{"formula": "Cd2InAsS2", "sg": "Cmc21", "xc": "DFT-HSE06", "conventional cell volume (Z = 4) [Å³]": 637.0, "volume per atom [Å³]": 26.54}